DFT (r2SCAN) predicts that a neutral Zr vacancy in ZrCu12 [I4/mmm] (Zr-rich) has an energy of formation of 2.95 eV.
DFT (r2SCAN) gives the (011) face of LaAgSe<sub>2</sub> [No. 14] a γ<sub>surf</sub> of 0.52 J/m².